Calculations on cubic lutetia with hybrid DFT (HSE06) yield a volume of the conventional unit cell (Z = 16) of 1122 Å³ and a volume per atom of 14.03 Å³.
Calculations on Cd₂Cu₂S₃Se (Cm) with DFT (PBEsol) yield a cell volume of 340.2 Å³ and a number of formula units Z of 2.
With DFT (r2SCAN), we obtain for molybdenum (Mo) a unit cell volume of 31.27 Å³, a number of atoms in the cell of 2 and a volume per atom of 15.63 Å³.
Calculations on Al2GaAs3 (P3m1) with MACE-MPA-0 (machine-learned potential) yield a cell volume of 140.8 Å³ and a number of atoms in the cell of 6.
Calculations on TaNi₇ (I4/mmm) with EAM (force field) yield a volume of the conventional unit cell (16 atoms) of 182.5 Å³.
With HSEsol, we obtain for BeZnGe2Sb4 (I-42m) a unit cell volume (Z = 2) of 416.8 Å³ and a volume per atom of 26.05 Å³.
Calculations on In₄As₃Se (I-42m) with r2SCAN+rVV10 yield a volume of the conventional unit cell of 472.2 Å³, a number of atoms in the cell of 16 and a volume per atom of 29.51 Å³.
With rVV10, we obtain for Sn₂SSeTe₂ (Cm) a unit-cell volume of 753.4 Å³, a number of atoms in the cell of 24 and a volume per atom of 31.39 Å³.